Simulation summary

compound & symmetry & system & theory & result \\
\hline
orthorhombic RbAuS2 & Pmmm, #47 & - & DFT (r2SCAN) & calculated direct gap Eg,dir 1.236 eV \\
tetragonal CaRh2SiP & I4mm, #107 & - & DFT (r2SCAN) & lightness (L*) 76; CIE a* -1; yellowness (b*) 13; CIELAB chroma C* 13 \\
tetragonal RbK2PdF5(100) surface & P4/mbm, #127 & outermost layer K, subsurface 2 F & DFT (r2SCAN) & ESS − EV (filled surface states) 0.16 eV; direction-averaged surface stress (tensile positive) 0.1 N/m \\
cubic MgTiRhAl & F-43m, #216 & at T = 300 K & DFT (r2SCAN) & third-order anharmonic force in classically sampled thermal configurations as a percent of the harmonic force 12; percentage share of four-phonon interactions in the scattering of heat-conducting phonons 4; percentage of κ_lat carried by phonon coherences 2 \\